tetragonal CrFe2Co (P4/mmm) by DFT-r2SCAN => hull distance 224 meV per atom, E_coh per atom 4.29 eV atom⁻¹, density of states at the Fermi level 0.63 per eV per atom, band-structure Sommerfeld coefficient γ_band 5.92 mJ/(mol K²), mass per unit volume 7.89 g/cm3
NiPtCu2 (C2/m) by DFT-r2SCAN => hull distance 43 meV per atom, E_coh per atom 4.62 eV atom⁻¹, density of states at the Fermi level 0.46 per eV per atom, band-structure Sommerfeld coefficient γ_band 4.36 mJ/(mol K²), mass per unit volume 12.88 g/cm3, formation enthalpy with spin-orbit coupling -0.092 eV atom⁻¹
hexagonal Zr5MnAs3 (P6_3/mcm) by DFT-r2SCAN => hull distance 212 meV per atom, E_coh per atom 5.29 eV atom⁻¹, density of states at the Fermi level 0.71 per eV per atom, band-structure Sommerfeld coefficient γ_band 15.12 mJ/(mol K²), mass per unit volume 7.36 g/cm3
hexagonal La6FeBi2 (P-62m) by r2SCAN+rVV10 => hull distance 88 meV per atom, E_coh per atom 4.46 eV atom⁻¹, density of states at the Fermi level 1.29 per eV per atom, band-structure Sommerfeld coefficient γ_band 27.36 mJ/(mol K²), mass per unit volume 7.53 g/cm3, formation enthalpy with spin-orbit coupling -0.521 eV atom⁻¹
tetragonal LaRhIrGa2 (P4/nmm) by DFT-r2SCAN => hull distance 0.0 meV per atom, E_coh per atom 5.30 eV atom⁻¹, density of states at the Fermi level 0.44 per eV per atom, band-structure Sommerfeld coefficient γ_band 5.25 mJ/(mol K²), mass per unit volume 10.09 g/cm3, formation enthalpy with spin-orbit coupling -0.857 eV atom⁻¹
tetragonal CoGa2 (I4/mmm) by PBEsol+DMFT => electronic specific heat coefficient 4.770 mJ/(mol K²)
tetragonal Sr2SnSb2 (P4/mbm) by r2SCAN+rVV10 => hull distance 110 meV per atom, E_coh per atom 3.42 eV atom⁻¹, density of states at the Fermi level 0.51 per eV per atom, band-structure Sommerfeld coefficient γ_band 6.00 mJ/(mol K²), mass per unit volume 5.53 g/cm3, formation enthalpy with spin-orbit coupling -0.836 eV atom⁻¹
orthorhombic RuRh3 (Pmmm) by DFT-PBEsol => frequency of the lowest Γ-point optical mode (negative values denote imaginary frequencies) 153.4 cm^-1, direction-averaged CLTE at 300 K 7.443 ppm/K, Grüneisen parameter at 300 K 2.316, Cp (300 K) 98.20 J/(mol K), entropy at 298.15 K 121.56 J/(mol K)
Hf3C2As (P63/mmc) by DFT-r2SCAN => hull distance 0.0 meV per atom, E_coh per atom 7.31 eV atom⁻¹, density of states at the Fermi level 0.29 per eV per atom, band-structure Sommerfeld coefficient γ_band 4.02 mJ/(mol K²), mass per unit volume 11.98 g/cm3, formation enthalpy with spin-orbit coupling -1.114 eV atom⁻¹
tetragonal Rh3PtIn4 (I4/mmm) by DFT-r2SCAN => hull distance 49 meV per atom, E_coh per atom 4.44 eV atom⁻¹, density of states at the Fermi level 0.45 per eV per atom, band-structure Sommerfeld coefficient γ_band 8.40 mJ/(mol K²), mass per unit volume 11.93 g/cm3, formation enthalpy with spin-orbit coupling -0.483 eV atom⁻¹
orthorhombic Cu2Al (Cmcm) by DFT-r2SCAN => hull distance 8 meV per atom, E_coh per atom 4.02 eV atom⁻¹, density of states at the Fermi level 0.26 per eV per atom, band-structure Sommerfeld coefficient γ_band 1.86 mJ/(mol K²), mass per unit volume 6.93 g/cm3
SrNi2Al (P63/mmc) by DFT-r2SCAN => hull distance 66 meV per atom, E_coh per atom 3.99 eV atom⁻¹, density of states at the Fermi level 0.57 per eV per atom, band-structure Sommerfeld coefficient γ_band 5.40 mJ/(mol K²), mass per unit volume 4.88 g/cm3